Simulation summary

* YGa2(0001) contact to Cu2SiS3(010): r²SCAN+rVV10 with HSE06 band edges (remark: this method failed a lab check: a barrier's change between two metals on one substrate) n-type barrier height 1.10 eV, p-type barrier height 1.41 eV